Q: What does DFT (LDA) give for Ba2HfZrO6 (Fm-3m, #225)?
A: The cell volume V is 567.3 Å³, the number of formula units Z is 4 and the volume per atom is 14.18 Å³.

Task: estimate the HSE06+D3(BJ) result for TaPt3S3Se5 (P3m1, #156).
Answer: cell volume V 228.7 Å³, number of formula units Z 1 and volume per atom 19.06 Å³

Task: estimate the DFT (PBE) result for Ti2TaRu3Ge3 (Amm2).
Answer: cell volume V 275.9 Å³, number of formula units Z 2 and volume per atom 15.33 Å³

Task: estimate the DFT (r2SCAN) result for RbAuO2 (Cmcm, #63).
Answer: cell volume V 346.2 Å³, number of formula units Z 4 and volume per atom 21.64 Å³

Q: What does MACE-MPA-0 (machine-learned potential) give for A15 Cr3Pt?
A: The cell volume V is 103.9 Å³ and the number of formula units Z is 2.

Task: estimate the r2SCAN+U result for Li4CoCl6 (Cc, #9).
Answer: cell volume V (44 atoms) 968.4 Å³

Q: What does hybrid DFT (HSE06) give for CsCl-type ScIr?
A: The cell volume V is 32.92 Å³ and the number of formula units Z is 1.

Q: What does PET-OMat-S (machine-learned potential) give for Hf3Nb3SnSb (R3)?
A: The cell volume V (hexagonal axes) is 485.8 Å³ and the number of atoms in the cell is 24.

Q: What does DFT (r2SCAN) give for Hf2RhPt5 (Pbam, #55)?
A: The cell volume V (Z = 2) is 253.8 Å³ and the volume per atom is 15.86 Å³.

Q: What does MACE-MPA-0 (machine-learned potential) give for CdMnTe2 (Cm)?
A: The cell volume V (Z = 2) is 279.4 Å³ and the volume per atom is 34.92 Å³.

Q: What does DFT (r2SCAN) give for Fe4O5 (Cmcm, #63)?
A: The cell volume V (Z = 4) is 351.4 Å³.

Task: estimate the DFT (PBEsol) result for SnSi6C3 (Cm, #8).
Answer: cell volume V (Z = 2) 273.4 Å³ and volume per atom 13.67 Å³

Q: What does optB86b-vdW give for Sc4Sb3Se (Pm-3m, #221)?
A: The cell volume V (8 atoms) is 191.0 Å³.

Q: What does r2SCAN+rVV10 give for Eu2SnBr6 (P-3m1)?
A: The cell volume V is 287.4 Å³ and the number of formula units Z is 1.

Task: estimate the DFT (PBEsol) result for strontium tungstate (SrWO4) (Cmc21, #36).
Answer: cell volume V 320.4 Å³ and number of atoms in the cell 24

Task: estimate the MACE-MPA-0 (machine-learned potential) result for AlInSc2O6 (Cm, #8).
Answer: cell volume V 239.6 Å³ and number of atoms in the cell 20